At the PBEsol+D3 level, alpha-SnO in #129 shows a volume of the unit cell of 65.49 Å³ and a number of formula units Z of 2.
At the r2SCAN level, monoclinic C2 Ge3 Si8 Sn3 in #5 shows a volume of the unit cell of 637.1 Å³, a number of formula units Z of 2 and a volume per atom of 19.91 Å³.
At the AM05 level, delta-NbN shows a volume of the unit cell (8 atoms) of 84.32 Å³.
According to r2SCAN, BaFe2P2 in I4/mmm has a volume of the unit cell of 177.4 Å³, a number of atoms in the cell of 10 and a volume per atom of 17.74 Å³.
According to PBE, rhombohedral C2 N3 Zr5 in #166 has a volume of the unit cell (hexagonal axes, 30 atoms) of 375.5 Å³ and a volume per atom of 12.52 Å³.
According to PET-OMat-S (machine-learned potential), orthorhombic Mo1 W5 in #65 has a volume of the unit cell (Z = 2) of 193.3 Å³.
At the PBEsol level, orthorhombic La4 O4 S1 Te1 in #65 shows a volume of the unit cell (Z = 2) of 408.9 Å³.
At the r2SCAN level, tetragonal Mn2 Mo1 Ti3 in #123 shows a volume of the unit cell (6 atoms) of 92.58 Å³ and a volume per atom of 15.43 Å³.
At the PBEsol level, orthorhombic Al4 Cu2 Ni1 Pt1 in #74 shows a volume of the unit cell (Z = 4) of 415.3 Å³.
According to SevenNet-0+D3(BJ) (machine-learned potential), triclinic Ge1 N8 Si3 Zn4 in #1 has a volume of the unit cell (16 atoms) of 169.8 Å³.
At the GFN1-xTB (tight binding) level, monoclinic Nb1 S4 W1 in #8 shows a volume of the unit cell (12 atoms) of 196.0 Å³.
According to r2SCAN, hexagonal Er3 Ga4 Ni2 in #174 has a volume of the unit cell of 160.7 Å³, a number of atoms in the cell of 9 and a volume per atom of 17.86 Å³.
According to PBEsol, tetragonal C4 Ta2 Ti1 V1 in #123 has a volume of the unit cell of 81.80 Å³, a number of formula units Z of 1 and a volume per atom of 10.22 Å³.
At the PET-MAD-S 1.6 (machine-learned potential) level, rhombohedral C3 Ge4 Si6 Sn1 in #160 shows a volume of the unit cell (hexagonal axes) of 717.9 Å³, a number of atoms in the cell of 42 and a volume per atom of 17.09 Å³.
According to EAM (force field), rhombohedral Cu1 Mo3 in #166 (remark: doubtful: it relaxed to a cell whose proportions differ from the given one's by over 8%) has a volume of the unit cell (hexagonal axes) of 197.5 Å³ and a number of atoms in the cell of 12.
At the r2SCAN level, triclinic Ag4 Ca3 I10 in #2 shows a volume of the unit cell of 653.8 Å³, a number of atoms in the cell of 17 and a volume per atom of 38.46 Å³.
At the MACE-MPA-0 (machine-learned potential) level, PbGe in F-43m shows a volume of the unit cell of 257.2 Å³ and a number of formula units Z of 4.
At the LDA level, rhombohedral Li1 Se2 V1 in #160 shows a volume of the unit cell (hexagonal axes) of 190.8 Å³ and a number of formula units Z of 3.
According to r2SCAN, Sc3ZrN4 in Cmmm has a volume of the unit cell (16 atoms) of 184.3 Å³.
According to revPBE, tetragonal Hf3 O8 Zr1 in #115 has a volume of the unit cell (12 atoms) of 139.4 Å³.
At the vdW-DF3-opt2 level, cubic N2 O6 Sr1 in #205 shows a volume of the unit cell (36 atoms) of 462.6 Å³ and a volume per atom of 12.85 Å³.
At the r2SCAN level, rhombohedral Ba1 H2 O10 V2 Zn3 in #166 shows a volume of the unit cell (hexagonal axes) of 639.9 Å³, a number of formula units Z of 3 and a volume per atom of 11.85 Å³.
According to r2SCAN, Mn3Fe2RhAs3 in Amm2 has a volume of the unit cell (18 atoms) of 250.7 Å³ and a volume per atom of 13.93 Å³.
At the HSE06 level, ZnInSiN3 in Cc shows a volume of the unit cell of 283.8 Å³ and a number of formula units Z of 4.
At the PET-OMat-S (machine-learned potential) level, MgCuPtAl in F-43m shows a volume of the unit cell (Z = 4) of 235.0 Å³ and a volume per atom of 14.69 Å³.
At the r2SCAN level, orthorhombic As1 Pd1 S1 in #29 shows a volume of the unit cell of 215.0 Å³ and a number of atoms in the cell of 12.
According to r2SCAN+rVV10, rhombohedral K1 Pd2 Se3 in #166 has a volume of the unit cell (hexagonal axes, 36 atoms) of 886.3 Å³.
According to PBEsol, rhombohedral C3 Mo2 N1 Zr2 in #166 has a volume of the unit cell (hexagonal axes, Z = 3) of 270.7 Å³.
At the PBEsol level, tetragonal Co1 Cu2 Ni1 in #99 shows a volume of the unit cell (4 atoms) of 43.38 Å³.
At the PET-OMat-S (machine-learned potential) level, HfVZnGa in F222 shows a volume of the unit cell (16 atoms) of 256.6 Å³.
At the r2SCAN level, orthorhombic Cd2 Hg2 S5 Zn1 in #44 shows a volume of the unit cell of 487.3 Å³ and a number of formula units Z of 2.
At the PBEsol level, tetragonal Au6 Cd1 Pt1 in #139 shows a volume of the unit cell of 271.2 Å³, a number of atoms in the cell of 16 and a volume per atom of 16.95 Å³.